First-principles data

## LiPSe2 [Cc]
r2SCAN results
volume of the unit cell: 350.9 Å³
number of formula units Z: 4

## Cu [Fm-3m]
PBEsol results
cell volume (4 atoms): 45.35 Å³
volume per atom: 11.34 Å³

## BiSbIn2O6 [R3]
BEEF-vdW results
cell volume V (hexagonal axes, Z = 3): 468.3 Å³
volume per atom: 15.61 Å³

## CsPtSn [F-43m]
r2SCAN results
unit cell volume: 1897 Å³
number of formula units Z: 16

## tetragonal Pd9Al2Te [P4/mmm]
r2SCAN results
volume of the conventional unit cell: 182.6 Å³
number of formula units Z: 1

## Ga3B3N5P [P3m1]
rev-vdW-DF2 results
volume of the conventional unit cell (Z = 1): 118.6 Å³
volume per atom: 9.887 Å³

## In2Te [R-3m]
r2SCAN results
volume of the conventional unit cell (hexagonal axes): 562.4 Å³
number of atoms in the cell: 18

## Ag4Cd3Sn2Se9 [P1]
r2SCAN+rVV10 results
volume of the conventional unit cell: 498.8 Å³
number of formula units Z: 1

## tetragonal BaSrHfZrO6 [I-4]
MACE-MPA-0 (machine-learned potential) results
conventional cell volume: 293.3 Å³
number of atoms in the cell: 20

## AgSe [C2/m]
r2SCAN results
unit cell volume (8 atoms): 176.0 Å³
volume per atom: 22.00 Å³

## trigonal Mg3Zn2CdS3Se3 [P31m]
PET-OMAD-S (machine-learned potential) results
unit cell volume: 280.7 Å³
number of formula units Z: 1
volume per atom: 23.39 Å³

## orthorhombic tridymite (SiO2) [C2221]
r2SCAN results
volume of the conventional unit cell: 358.6 Å³
number of formula units Z: 8